Simulation summary

Crystal	Space group	Theory	Result
Ba2InGa4Al3	P-4m2	r²SCAN	interband ε2 (3 eV) 18; interband ε2 (5 eV) 4.6
Sc4Ru2PdCu	R-3m	r²SCAN	interband ε2 (3 eV) 11; interband ε2 (5 eV) 10
SrPdAlSi2	I-4m2	r²SCAN	interband ε2 (3 eV) 17; interband ε2 (5 eV) 7.9
AgAu7Ga2Sn2	I4/mmm	r²SCAN	interband ε2 (3 eV) 6.0; interband ε2 (5 eV) 4.7
Sc3CoPd	Fmmm	r²SCAN	interband ε2 (3 eV) 14; interband ε2 (5 eV) 7.8
NbVAl2	P4/mmm	r²SCAN	interband ε2 (3 eV) 14; interband ε2 (5 eV) 8.2
Y3Ge2S	Immm	r²SCAN	interband ε2 (3 eV) 7.8; interband ε2 (5 eV) 7.0
Ag2Al13	P-1	r²SCAN	interband ε2 (3 eV) 9.6; interband ε2 (5 eV) 1.9
TaMnFeCo	F-43m	r²SCAN	interband ε2 (3 eV) 22; interband ε2 (5 eV) 14
ScMg3Ag2	Pmc21	r²SCAN	interband ε2 (3 eV) 9.3; interband ε2 (5 eV) 2.5
NiRuGe	Cm	r²SCAN	interband ε2 (0.5 eV) 81; interband ε2 (0.75 eV) 53; interband ε2 (1 eV) 48; interband ε2 (1.25 eV) 37; interband ε2 (1.5 eV) 30; interband ε2 (2 eV) 24
Ba2AuGaN	P21/m	r2SCAN+rVV10	interband ε2 (3 eV) 7.2; interband ε2 (5 eV) 5.0
Sc6Te3Se2S	C2/m	r²SCAN	interband ε2 (0.5 eV) 41; interband ε2 (0.75 eV) 34; interband ε2 (1 eV) 23; interband ε2 (1.25 eV) 22; interband ε2 (1.5 eV) 19; interband ε2 (2 eV) 8.1
Y2Ag2Sn3	Cmcm	r²SCAN	interband ε2 (0.5 eV) 47; interband ε2 (0.75 eV) 27; interband ε2 (1 eV) 23; interband ε2 (1.25 eV) 23; interband ε2 (1.5 eV) 25; interband ε2 (2 eV) 23
MoRh2B4	Immm	r²SCAN	interband ε2 (3 eV) 15; interband ε2 (5 eV) 11
Zr6RuSe2	P-62m	r²SCAN	interband ε2 (3 eV) 15; interband ε2 (5 eV) 8.8
Cu2OSe	Cmcm	r²SCAN	interband ε2 (0.5 eV) 51; interband ε2 (0.75 eV) 28; interband ε2 (1 eV) 32; interband ε2 (1.25 eV) 29; interband ε2 (1.5 eV) 16; interband ε2 (2 eV) 10
La2Au2Si3	Cmcm	r²SCAN	interband ε2 (0.5 eV) 42; interband ε2 (0.75 eV) 32; interband ε2 (1 eV) 27; interband ε2 (1.25 eV) 23; interband ε2 (1.5 eV) 24; interband ε2 (2 eV) 24
Pt2SbTe	R3m	r2SCAN+rVV10	interband ε2 (0.5 eV) 68; interband ε2 (0.75 eV) 47; interband ε2 (1 eV) 36; interband ε2 (1.25 eV) 31; interband ε2 (1.5 eV) 27; interband ε2 (2 eV) 18
Nb3Zn	Pm-3m	r²SCAN	interband ε2 (3 eV) 21; interband ε2 (5 eV) 7.3
HfRhIrAl	F-43m	r²SCAN	interband ε2 (3 eV) 9.0; interband ε2 (5 eV) 16
Nb14MoPt	P4/mmm	r²SCAN	interband ε2 (3 eV) 17; interband ε2 (5 eV) 17
Sr4Au9Al13	P-6m2	r²SCAN	interband ε2 (3 eV) 11; interband ε2 (5 eV) 4.8
Cu2At3	Imm2	r2SCAN+rVV10	interband ε2 (3 eV) 0.55; interband ε2 (5 eV) 8.4